PET-MAD-S 1.6 (machine-learned potential) gives cubic Si3As4 in P-43m, #215 a unit-cell volume of 153.3 Å³ and a number of atoms in the cell of 7. r²SCAN+D3(BJ) gives Lu3BiO4Br4 in I4mm a cell volume V of 476.7 Å³ and a number of atoms in the cell of 24.